r²SCAN predicts that Sc₆Ag₅Zn (Immm, orthorhombic) has a mean Bader charge (Sc) of 1.53 e, a mean Bader charge (Ag) of -1.57 e and a mean Bader charge (Zn) of -1.35 e.
r²SCAN gives Sc5Co4Pt (P4/mmm) a nearest neighbours (Sc–Co) of 2.70 Å and a nearest neighbours (Sc–Pt) of 2.81 Å.
HSE predicts that Sb substituting for Te in Mg2SeTe (P4/mmm) (1 in 8) has a theoretical widest gap near the Fermi level of 0.994 eV and a theoretical gap between filled and empty levels of 0.000 eV.
r²SCAN gives Ag₅Au₆Ga (Immm, orthorhombic) a states at the Fermi level of 0.28 per eV per atom.
r²SCAN gives DyZn₅ (P6/mmm, hexagonal) a resistivity at 300 K (a) of 21 μΩ cm and a resistivity at 300 K (c) of 13 μΩ cm.
r2SCAN+rVV10 gives CoAu₂Mo₂Te₅ (R-3m, rhombohedral) (remark: the magnetic order is undecided) a largest atomic moment of 1.05 μB, a magnetisation of 0.14 T, a size of the spin polarisation at Fermi level of 60 % and a lead of parallel spins over the best other order of 0.0 meV per magnetic atom.
r2SCAN+rVV10 with HSE06 band edges gives Y₂SiO₅(10-1)/Te(10-10) a valence offset (film less substrate) of -3.09 eV and a conduction offset (film less substrate) of 3.06 eV.
r2SCAN+U gives CrAsO4 (Cmmm) an energy above hull of 22 meV/atom and a density of 5.55 g/cm³.
r²SCAN predicts that KPuO2 (R-3m) has a site moments (Pu) of 4.40 μB and a site moments (O) of -0.05 μB.
MACE-MPA-0 (machine-learned potential) predicts that NbSi₄C₅ (R3m, rhombohedral) has an elastic constant C44 of 78.14 GPa, a Poisson's ratio (Hill average) of 0.261, a longitudinal speed of sound in a polycrystal of 9.017 km/s, a transverse speed of sound in a polycrystal of 5.128 km/s and an elastic Debye temperature of 755.5 K.
LDA gives LaPtBiO₆ (P312, trigonal) a formation energy of -1.8 eV/atom.
MACE-MPA-0 (machine-learned potential) predicts that GeSiC (P3m1, trigonal) (-3% uniaxial strain along [0001], other dimensions held) has an energy relative to the unstrained cell of 8.968 meV/atom and a uniaxial stress, positive in tension of -7.030 GPa.
r²SCAN gives Ti₅TaFe₆ (Cmmm, orthorhombic) a plasma frequency of 3.92 eV, a rms Fermi velocity of 3.85 ×10⁵ m/s, a resistivity times mean free path of 13.5 ×10⁻¹⁶ Ω m², a lowest plasma frequency of 3.84 eV, a highest plasma frequency of 4.00 eV and a resistivity times mean free path along best axis of 13.1 ×10⁻¹⁶ Ω m².
HSE predicts that the (11-20) surface of Al7S10 (R32) (ending in S over 2 S, from the bulk band edges) has a surface ionization energy of 6.7 eV.
r2SCAN with HSE06 band edges gives a nitrogen atom occupying a phosphorus lattice site in Ag₃P₁₁ (Cm, monoclinic) (site 2a at 0.81 0 0.04, in the growth that favours it most) a formation energy with Fermi level in mid gap of 1.33 eV.
r²SCAN gives ErPN2 (P21/m) a mean Bader charge (Er) of 2.10 e, a mean Bader charge (P) of 1.99 e and a mean Bader charge (N) of -2.05 e.
r²SCAN gives HfZr (P-6m2, hexagonal) an absorption of a small sphere in water (400 to 700 nm) of 11 μm²/μm³ and an absorption of a small sphere in water (700 to 1350 nm) of 4.1 μm²/μm³.
r2SCAN+rVV10 gives RbCaBr₂Cl (P4/mbm, tetragonal) a distance to the next valence band of 0.00 eV.
r²SCAN predicts that MoRh₆Zn₅ (Cmmm, orthorhombic) has a mean Bader charge (Mo) of 1.06 e, a mean Bader charge (Rh) of -0.54 e and a mean Bader charge (Zn) of 0.44 e.
GGA-PBEsol gives Fe₈Ag (I4/mmm, tetragonal) a volume of 12 Å³/atom.
r²SCAN predicts that Rh6Zn5Sn (Cmmm) has a states at the Fermi level of 0.34 per eV per atom.
PET-MAD-S 1.6 (machine-learned potential) predicts that Ga₃Al₂P₄Sb (R3m, rhombohedral) has a volume of 22 Å³/atom.
r²SCAN gives ZrRh5Ga4 (P4/mmm) a field gradient Vzz (Zr) of -6.22 ×10²¹ V/m², a field gradient's asymmetry (Zr) of 0.00, a quadrupole coupling size (Zr) of 26.5 MHz and a highest NQR line (Zr) of 7.94 MHz.
r2SCAN with spin–orbit coupling predicts that Rb₂VI₄Cl₂ (C2/m, monoclinic) has an orbital moments (spins along [0.02 1 0.14], V) of -0.060 μB, an orbital moments (spins along [0.02 1 0.14], I) of 0.007 μB, an orbital moments (spins along [0.01 −0.12 1], V) of -0.062 μB and an orbital moments (spins along [0.01 −0.12 1], I) of 0.007 μB.